compound & space group & method & remark & result \\
\hline
monoclinic RhSnSr & C2/m, #12 & r²SCAN & - & colour parameter L* 78; a* value 1; CIELAB yellow-blue coordinate b* 9; chroma C* 9 \\
monoclinic AgCa$_{2}$O$_{6}$W & P2$_{1}$/c, #14 & r²SCAN & - & main component V$_{zz}$ of the EFG tensor at Ag 11.6 ×10²¹ V/m²; asymmetry parameter of the electric field gradient at Ag 0.18; main component V$_{zz}$ of the EFG tensor at Ca -2.96 ×10²¹ V/m²; asymmetry parameter of the electric field gradient at Ca 0.44; modulus of the calcium nuclear quadrupole coupling e²Qq/h 2.92 MHz; highest pure quadrupole resonance frequency of calcium 0.613 MHz \\
orthorhombic Ca$_{2}$Cu$_{2}$Sr & Cmc2$_{1}$, #36 & r²SCAN+rVV10 & - & ε″ (interband, 0.5 eV) 98; ε″ (interband, 0.75 eV) 54; ε″ (interband, 1 eV) 29; ε″ (interband, 1.25 eV) 19; ε″ (interband, 1.5 eV) 13; ε″ (interband, 2 eV) 6.5 \\
orthorhombic C$_{8}$O$_{4}$S$_{2}$ & Pca2$_{1}$, #29 & PBEsol+D3(BJ) & doubtful: it includes the strain energy of another functional's geometry & formation energy -0.08 eV per atom \\